DFT results

r2SCAN run on Dy2Mn12P7 (space group P-6) finished: total magnetization excluding 4f moments = 0.00 μB per formula unit